| Compound | Symmetry | Method | Result |
|---|---|---|---|
| Sr2MnVO6 | No. 139 | r²SCAN | unit cell volume (Z = 2) 230.2 Å³ |
| NaLiSiS3 | No. 33 | r²SCAN+rVV10 | volume of the unit cell 508.6 Å³; number of atoms in the cell 24; volume per atom 21.19 Å³ |